Computed values

r2SCAN meta-GGA run on Fe7PtN (I-4m2) finished: formation energy from the elements = -0.10 eV atom⁻¹
r2SCAN meta-GGA run on Li4ZnO3 (Imm2) finished: crystal density = 3.14 g/cm^3, formation energy with respect to competing phases = 29 meV per atom, cohesion energy = 3.93 eV atom⁻¹